Calculated properties

When MgScIrPt (F-43m, no. 216) is calculated with r2SCAN+rVV10, the unit-cell volume (Z = 4) is 253.7 Å³.